We ran DFT-r2SCAN on SrGa2 (P6/mmm) and found that its mean Bader basin volume (Sr) is 20.9 Å³ and its mean Bader basin volume (Ga) is 28.0 Å³.